Computed values

With r2SCAN+rVV10, we obtain for amorphous Si62Mg38 oxide (remark: a learned potential made the glass) a mass density of 2.573 g cm⁻³, a modulus of elasticity in tension of 84.370 GPa, an average coordination number of the cations of 4.241, a mean bond length of 1.786 Å and a per-atom formation energy of -2.973 eV atom⁻¹.
As measured, CuInTe2 (I-42d) has a density of 6 g/cm³ (chalcopyrite) and a cohesive energy of 2.78 eV per atom (heat of atomization). With r2SCAN+rVV10, we obtain for CuInTe2 (I-42d) a ρ of 6.03 g cm⁻³, a decomposition energy (negative if stable) of -29 meV/atom and an atomization energy per atom of 3.26 eV atom⁻¹.
With DFT-r2SCAN, we obtain for LaNb7O12 (P21/c) a ρ of 6.53 g cm⁻³, a decomposition energy (negative if stable) of -7 meV/atom and an atomization energy per atom of 6.95 eV atom⁻¹.
Calculations on amorphous Si74Al26 oxynitride with 8% N with r2SCAN+rVV10 (remark: a learned potential made the glass) yield a mass density of 2.391 g cm⁻³, a modulus of elasticity in tension of 76.305 GPa, an average coordination number of the cations of 3.990, a mean bond length of 1.664 Å and a per-atom formation energy of -2.802 eV atom⁻¹.
Calculations on V<sub>3</sub>Cr<sub>4</sub> (R3m, rhombohedral) (nonmagnetic calculation) with DFT-r2SCAN yield a ρ of 7.12 g cm⁻³, an atomization energy per atom of 3.91 eV atom⁻¹ and a density of states at the Fermi level of 0.608 per eV per atom.
Calculations on Fe<sub>13</sub>Zn<sub>3</sub> (Pm-3m, cubic) with DFT-r2SCAN yield a ρ of 7.98 g cm⁻³, a decomposition energy (negative if stable) of 30 meV/atom, an atomization energy per atom of 4.04 eV atom⁻¹ and a density of states at the Fermi level of 0.42 per eV per atom.
Calculations on amorphous Ge<sub>28</sub>Sb<sub>19</sub>Te<sub>28</sub>Se<sub>25</sub> (at.%) with r2SCAN+rVV10 (remark: a learned potential made the glass) yield a mass density of 5.375 g cm⁻³, a modulus of elasticity in tension of 25.261 GPa, an average coordination number of 2.827, a mean bond length of 2.671 Å and a per-atom formation energy of -0.047 eV atom⁻¹.
With r2SCAN+rVV10, we obtain for NiSi<sub>3</sub>P<sub>4</sub> (I-42m, tetragonal) a ρ of 3.22 g cm⁻³, a decomposition energy (negative if stable) of -19 meV/atom and an atomization energy per atom of 4.49 eV atom⁻¹.
With r2SCAN+rVV10, we obtain for amorphous (Al<sub>2</sub>O<sub>3</sub>)<sub>0.8</sub>(La<sub>2</sub>O<sub>3</sub>)<sub>0.2</sub> (remark: a learned potential made the glass) a mass density of 3.946 g cm⁻³, a modulus of elasticity in tension of 117.812 GPa, an average coordination number of the cations of 5.004, a mean bond length of 2.011 Å and a per-atom formation energy of -3.342 eV atom⁻¹.
With DFT-PBEsol, we obtain for MgLi2SiS2Se2 (Pm) (Pm order with 50% unlike pairs) a ρ of 2.779 g cm⁻³, a mean NN distance of 2.289 Å, a unit-cell edge length a of 6.861 Å, a b-axis length of 7.814 Å, a c lattice constant of 6.868 Å and a lattice parameter β (conventional cell) of 110.6 deg.
Calculations on Ca<sub>3</sub>Ga<sub>2</sub>Si<sub>2</sub> (Immm, orthorhombic) with DFT-r2SCAN yield a ρ of 3.18 g cm⁻³, a decomposition energy (negative if stable) of -2 meV/atom, an atomization energy per atom of 3.64 eV atom⁻¹ and a density of states at the Fermi level of 0.24 per eV per atom.
Calculations on Sc<sub>4</sub>Si<sub>2</sub>N (I4/mmm, tetragonal) with DFT-r2SCAN yield a ρ of 3.29 g cm⁻³, a decomposition energy (negative if stable) of 94 meV/atom, an atomization energy per atom of 5.43 eV atom⁻¹ and a density of states at the Fermi level of 0.72 per eV per atom.
With r2SCAN+rVV10, we obtain for K<sub>2</sub>Nb(O<sub>2</sub>)F<sub>5</sub> (Cmcm, orthorhombic) a ρ of 3.23 g cm⁻³ and an atomization energy per atom of 4.76 eV atom⁻¹.
Calculations on CuMg<sub>14</sub>ZnO<sub>16</sub> (Pmmm, orthorhombic) with r2SCAN+U yield a ρ of 4.03 g cm⁻³ and a decomposition energy (negative if stable) of 16 meV/atom.
With r2SCAN+rVV10, we obtain for amorphous Ge<sub>31</sub>Sb<sub>33</sub>Te<sub>36</sub> (at.%) (remark: a learned potential made the glass) a mass density of 5.75 g cm⁻³.
With r2SCAN+U, we obtain for Li<sub>2</sub>Cu<sub>2</sub>O<sub>3</sub> (P-1, triclinic) a ρ of 4.58 g cm⁻³ and a decomposition energy (negative if stable) of 15 meV/atom.
With r2SCAN+rVV10, we obtain for BaIn<sub>2</sub>Bi (Cmcm, orthorhombic) a ρ of 7.34 g cm⁻³, a decomposition energy (negative if stable) of 68 meV/atom, an atomization energy per atom of 3.08 eV atom⁻¹ and a density of states at the Fermi level of 0.38 per eV per atom.
Calculations on ordered GaSe<sub>0.75</sub>S<sub>0.25</sub> (P3m1, trigonal) with r2SCAN+D3(BJ) (remark: doubtful) yield a ρ of 4.794 g cm⁻³.
Calculations on ordered Hg<sub>0.5</sub>Zn<sub>0.5</sub>O (R-3m, rhombohedral) with DFT-r2SCAN yield a ρ of 9.20 g cm⁻³, a decomposition energy (negative if stable) of 58 meV/atom and an atomization energy per atom of 2.87 eV atom⁻¹.
Calculations on Hf<sub>3</sub>In (Pm-3n, cubic) with DFT-r2SCAN yield a ρ of 12.51 g cm⁻³, a mean NN distance of 2.866 Å, a unit-cell edge length a of 5.568 Å and a mean bond length between the Hf site and its 14 nearest neighbours of 3.235 Å.
Calculations on Cu<sub>2</sub>HgGeSeS<sub>3</sub> (Cm, monoclinic) with r2SCAN+rVV10 yield a ρ of 5.86 g cm⁻³, a decomposition energy (negative if stable) of 26 meV/atom and an atomization energy per atom of 3.47 eV atom⁻¹.
Calculations on Li<sub>4</sub>BaP<sub>2</sub> (R-3m, rhombohedral) with DFT-PBEsol yield a ρ of 2.893 g cm⁻³, a mean NN distance of 2.628 Å, a unit-cell edge length a of 4.318 Å, a c lattice constant of 24.21 Å and a mean bond length between the P site and its 7 nearest neighbours of 2.612 Å.
With r2SCAN+rVV10, we obtain for amorphous Sn<sub>8</sub>Ge<sub>28</sub>Te<sub>64</sub> (at.%) (remark: a learned potential made the glass) a mass density of 5.571 g cm⁻³, a modulus of elasticity in tension of 23.667 GPa, an average coordination number of 2.780, a mean bond length of 2.754 Å and a per-atom formation energy of 0.022 eV atom⁻¹.
Calculations on α-AgSO<sub>4</sub> (C2/c, monoclinic) with r2SCAN+rVV10 yield a ρ of 4.48 g cm⁻³, a decomposition energy (negative if stable) of -20 meV/atom and an atomization energy per atom of 3.99 eV atom⁻¹.
When FeB (Pnma) is measured, the density is 6.75 g/cm³. With DFT-r2SCAN, we obtain for FeB (Pccn) a ρ of 6.66 g cm⁻³, a decomposition energy (negative if stable) of 146 meV/atom, an atomization energy per atom of 5.55 eV atom⁻¹ and a density of states at the Fermi level of 0.35 per eV per atom.
Calculations on Sr2RhCu (R3m) with r2SCAN+rVV10 yield a ρ of 4.64 g cm⁻³, a decomposition energy (negative if stable) of -20 meV/atom, an atomization energy per atom of 3.63 eV atom⁻¹ and a density of states at the Fermi level of 0.59 per eV per atom.
With r2SCAN+rVV10, we obtain for BiPtTiO<sub>6</sub> (P2<sub>1</sub>/c, monoclinic) a ρ of 8.56 g cm⁻³, a decomposition energy (negative if stable) of 88 meV/atom, an atomization energy per atom of 5.12 eV atom⁻¹ and a density of states at the Fermi level of 0.37 per eV per atom.
With DFT-r2SCAN, we obtain for GaV4S8 (F-43m) a ρ of 3.85 g cm⁻³, a decomposition energy (negative if stable) of -19 meV/atom, an atomization energy per atom of 4.61 eV atom⁻¹ and a density of states at the Fermi level of 0.21 per eV per atom.
With DFT-r2SCAN, we obtain for YIn (P4/mmm) a ρ of 6.42 g cm⁻³.
Calculations on NiCuAl2 (P4/mmm) with DFT-PBEsol yield a ρ of 5.97 g cm⁻³, a decomposition energy (negative if stable) of 17 meV/atom and a density of states at the Fermi level of 0.23 per eV per atom.
Calculations on Sc2VN3 (Immm) with DFT-r2SCAN yield a ρ of 4.83 g cm⁻³, an atomization energy per atom of 6.36 eV atom⁻¹ and a density of states at the Fermi level of 0.097 per eV per atom.
With r2SCAN+rVV10, we obtain for amorphous (HfO<sub>2</sub>)<sub>0.591</sub>(ZrO<sub>2</sub>)<sub>0.273</sub>(Ta<sub>2</sub>O<sub>5</sub>)<sub>0.085</sub>(Al<sub>2</sub>O<sub>3</sub>)<sub>0.051</sub> (remark: a learned potential made the glass) a mass density of 7.860 g cm⁻³, a modulus of elasticity in tension of 147.184 GPa, an average coordination number of the cations of 6.161, a mean bond length of 2.075 Å and a per-atom formation energy of -3.551 eV atom⁻¹.